{"formula": "Sc4TiRh5", "sg": "P4/mmm, tetragonal", "xc": "DFT-r2SCAN", "remark": "metallic, and in good metals electrons carry most of the heat", "B/G": 3.07, "longitudinal wave speed c_L [km s⁻¹]": 5.41, "shear-wave speed c_s [km s⁻¹]": 2.58, "average acoustic velocity [km s⁻¹]": 2.90, "Debye temperature [K]": 341, "lower limit of lattice thermal conductivity [W m⁻¹ K⁻¹]": 0.92}
{"formula": "Ba2CeTaO6", "sg": "C2/m", "xc": "r2SCAN+U", "B/G": 2.89, "longitudinal wave speed c_L [km s⁻¹]": 5.23, "shear-wave speed c_s [km s⁻¹]": 2.55, "average acoustic velocity [km s⁻¹]": 2.86, "Debye temperature [K]": 338, "lower limit of lattice thermal conductivity [W m⁻¹ K⁻¹]": 0.91}